Simulation summary

With r²SCAN+rVV10, by a search for non-collinear orders, we obtain for hexagonal Mn3C6N8S3 (#174) a total magnetic moment allowing for noncollinear order of 0.00 μB per formula unit.

With r²SCAN, by a search for non-collinear orders, we obtain for cubic MgFe2O4 (#220) a total magnetic moment allowing for noncollinear order of 0.00 μB per formula unit.